{"compound": "LiCl(001) (rock salt structure) with a Sc(0001) overlayer", "method": "r2SCAN+rVV10 with HSE06 band edges", "electron barrier [eV]": 2.49}
{"compound": "O4TcTi", "space_group": "P21/c", "method": "a test of r2SCAN+U's magnetic order (no splitting calculated)", "remark": "not an altermagnet", "mean altermagnetic splitting in HSE06 [eV]": 0.000}